First-principles data

- orthorhombic Cd$_{3}$SeS$_{2}$ in Fdd2, #43, (132) face, terminated by Cd$_{3}$SeS$_{2}$ over Cd$_{3}$SeS$_{2}$, from the bulk band edges: hybrid DFT (HSE06) surface IP 6.5 eV
- monoclinic ScGaN$_{2}$ in C2/m, #12: DFT (r2SCAN) lowest optical phonon frequency at Γ (imaginary shown as negative) 86.58 1/cm
- CoIr2Ge4 in C2/m: DFT (r2SCAN) elastic constant C$_{44}$ 72.8 GPa, elastic constant C$_{55}$ 72.4 GPa, elastic constant C$_{66}$ 79.8 GPa, elastic constant C$_{15}$ -20.0 GPa, elastic constant C$_{25}$ -11.2 GPa, elastic constant C$_{35}$ 16.5 GPa
- orthorhombic CoPtGeSi in Pmc2$_{1}$, #26: MACE-MPA-0 (machine-learned potential) lowest optical phonon frequency at Γ (imaginary shown as negative) 82.60 1/cm
- GdIrAl₂ intermetallic in Cmcm: DFT (r2SCAN) elastic shear modulus 50 GPa, modulus of elasticity 128 GPa
- Cs2La2SSe3 in P3m1, +1.5% biaxial strain in the (0001) plane: r2SCAN+D3(BJ) lowest optical phonon frequency at Γ (imaginary shown as negative) 32.52 1/cm, ε$_{∞}$ (isotropic average) 4.710, long-wavelength refractive index n$_{∞}$ averaged over polarisation directions 2.170, n$_{e}$ − n$_{o}$ -0.192
- ZrTaNbIr in F-43m: DFT (r2SCAN) volume-specific absorption cross-section σ$_{abs}$/V of a small sphere in H₂O (400–700 nm) 11 μm²/μm³, volume-specific absorption cross-section σ$_{abs}$/V of a small sphere in H₂O (700–1350 nm) 3.2 μm²/μm³
- rhombohedral V$_{3}$Cr$_{3}$Au$_{2}$ in R32, #155, 1 + 1 superlattice: WC density of states within about 0.4 eV of the Fermi energy 1.311 states/eV per atom, spin polarisation near the Fermi level -9.30 %, maximum atom-resolved spin moment 0.731 μB
- hexagonal SrAlSi in P6$_{3}$/mmc, #194: DFT (r2SCAN) CIELAB lightness L* 67, color coordinate a* -5, CIE 1976 b* coordinate -5, C* 7
- Fm-3m LaN(100) on P-4m2 InGaP2(001) [zincblende (100)]: r2SCAN+rVV10 ideal work of separation 1.52 J/m², closest atomic contact across the interface 2.35 Å
- rhombohedral La$_{2}$CoGe in R3m, #160, on the lattice of La2CoSi: DFT (PBEsol) (remark: without LO-TO splitting) highest Γ-point phonon frequency 276 1/cm
- BiO(IO3) in Pca21, Pb on Bi's site, in equilibrium with the phases into which the crystal would decompose: r2SCAN+rVV10 with HSE06 band edges (remark: further charges may be stable) energy of formation for net charge 0 with the electron chemical potential at the VBM 1.02 eV, energy of formation for net charge -1 with the electron chemical potential at the VBM 2.10 eV